Calculated properties

- Ce4 S22 Tm11 in C2/m, (001) slab, S termination above S: r2SCAN meta-GGA vacuum work function 4.34 eV
- Cd1 Pb3 Zr5 in P6$_3$/mcm, (10$\bar{1}$0) slab: r2SCAN meta-GGA vacuum work function 4.14 eV
- Ge1 Hf1 V1 in I4/mmm, (112) slab: r2SCAN meta-GGA vacuum work function 4.31 eV
- C3 Lu3 Y1 in R3c, (11$\bar{2}$0) slab: r2SCAN meta-GGA vacuum work function 2.40 eV
- YCu4Zn2 in I4/mmm, (100) surface, 12.7 Å film: HISS vacuum work function 4.04 eV
- Nb1 S8 Sc4 in R$\bar{3}$m, (01$\bar{1}$5) slab: r2SCAN meta-GGA vacuum work function 5.09 eV
- Au1 Pd4 in Immm, (001) slab, 6.9 Å film: optPBE-vdW vacuum work function 5.09 eV
- Tl1 Tm1 in Pm$\bar{3}$m, (100) slab, Tm termination above Tl: r2SCAN meta-GGA vacuum work function 3.40 eV
- Cd1 Hg1 Se1 Te1 in R3m, (0001) slab, a half layer of Hg termination above Te: r2SCAN+rVV10 vacuum work function 5.48 eV
- Ag1 Sr4 in Fdd2, (010) slab, 11.3 Å film: HSE06 hybrid DFT vacuum work function 2.51 eV
- Re1 W1 in Fd$\bar{3}$m, (111) slab: r2SCAN meta-GGA vacuum work function 4.00 eV
- C6 Hf3 Nb2 Ta1 in C2/m, (010) slab, 9.6 Å film: DFT (PBEsol) vacuum work function 3.73 eV
- In2 N1 Ti6 in Fm$\bar{3}$m, (111) slab, 4.8 Å film: DFT (PBEsol) vacuum work function 4.59 eV
- Bi2 Ti1 in Fddd, (011) slab: r2SCAN meta-GGA vacuum work function 4.16 eV
- Ir3 Sn4, (10-11) film, about 7 Å thick, with Ge for the outermost Sn: HSE06 hybrid DFT vacuum work function 4.70 eV
- Bi1 Nb5 in Cmmm, (130) slab: r2SCAN meta-GGA vacuum work function 3.65 eV
- SrCu2Si in R-3m, (10-11) surface, ending in Cu over Si: r2SCAN meta-GGA vacuum work function 3.93 eV
- Al2 Fe1 Mn1 in I4/mmm, (001) slab, 2 Al termination above MnFe: r2SCAN meta-GGA vacuum work function 4.42 eV
- C4 Ta1 Zr3 in Pm$\bar{3}$m, (100) slab, Zr$_2$C$_2$ termination above ZrTaC$_2$: r2SCAN meta-GGA vacuum work function 3.38 eV
- Al3 Pd2 U1 in P6/mmm, (11$\bar{2}$0) slab: r2SCAN meta-GGA vacuum work function 4.09 eV
- Ag2 Ge4 Pd2 Sr3 in Immm, (100) slab, Ag2 Ge4 Pd2 Sr3 termination above Ag2 Ge4 Pd2 Sr3: r2SCAN meta-GGA vacuum work function 3.64 eV
- tetragonal NdFe4Al8 (110) in I4/mmm, top layer half a layer of Al, then NdFe2: r2SCAN meta-GGA vacuum work function 3.87 eV
- Mn6Ge2B in P-62m, (11-20) surface, ending in 2 Mn over Ge2B: r2SCAN meta-GGA vacuum work function 4.09 eV
- rock-salt LaTe, (110) slab, a half layer of LaTe termination above LaTe: r2SCAN+rVV10 vacuum work function 2.77 eV